SrMg9Al3 (space group C2/m) | DFT (r2SCAN) | ΔE_hull: 20 meV atom⁻¹ | atomisation energy per atom: 2.22 eV/atom | DOS at the Fermi level: 0.36 per eV per atom | Sommerfeld parameter γ from the bare DOS at EF: 11.0 mJ/(mol K²) | mass density: 2.19 g/cm3
Na₃Sc₂ZrO₆ (space group C2/m) | DFT (r2SCAN) | ΔE_hull: 73 meV atom⁻¹ | atomisation energy per atom: 5.78 eV/atom | DOS at the Fermi level: 0.33 per eV per atom | Sommerfeld parameter γ from the bare DOS at EF: 9.5 mJ/(mol K²) | mass density: 4.04 g/cm3
Ni₂RhTe₃ (space group P2₁/m) | r2SCAN+rVV10 | ΔE_hull: 75 meV atom⁻¹ | atomisation energy per atom: 4.10 eV/atom | DOS at the Fermi level: 0.69 per eV per atom | Sommerfeld parameter γ from the bare DOS at EF: 9.72 mJ/(mol K²) | mass density: 7.87 g/cm3 | formation energy with SOC: -0.231 eV/atom
LaScMg₂ (space group P4/mmm) | DFT (r2SCAN) | ΔE_hull: 54 meV atom⁻¹ | atomisation energy per atom: 2.90 eV/atom | DOS at the Fermi level: 0.97 per eV per atom | Sommerfeld parameter γ from the bare DOS at EF: 9.16 mJ/(mol K²) | mass density: 3.54 g/cm3
Y₆BiAs₂Se₃ (space group C2/m) | r2SCAN+rVV10 | ΔE_hull: 30 meV atom⁻¹ | atomisation energy per atom: 5.41 eV/atom | DOS at the Fermi level: 0.34 per eV per atom | Sommerfeld parameter γ from the bare DOS at EF: 9.7 mJ/(mol K²) | mass density: 6.20 g/cm3 | formation energy with SOC: -1.839 eV/atom
Nb4AlC2 (space group Cmcm) | DFT (r2SCAN) | ΔE_hull: 46 meV atom⁻¹ | atomisation energy per atom: 6.91 eV/atom | DOS at the Fermi level: 0.41 per eV per atom | Sommerfeld parameter γ from the bare DOS at EF: 6.79 mJ/(mol K²) | mass density: 7.14 g/cm3
La11Ag4Al9 (space group Cmmm) | DFT (r2SCAN) | ΔE_hull: 71 meV atom⁻¹ | atomisation energy per atom: 3.98 eV/atom | DOS at the Fermi level: 0.58 per eV per atom | Sommerfeld parameter γ from the bare DOS at EF: 32.6 mJ/(mol K²) | mass density: 5.71 g/cm3
Ta₄CoSi (space group I422) | DFT (r2SCAN) | ΔE_hull: 0.0 meV atom⁻¹ | atomisation energy per atom: 7.30 eV/atom | DOS at the Fermi level: 0.77 per eV per atom | Sommerfeld parameter γ from the bare DOS at EF: 10.98 mJ/(mol K²) | mass density: 14.29 g/cm3 | formation energy with SOC: -0.444 eV/atom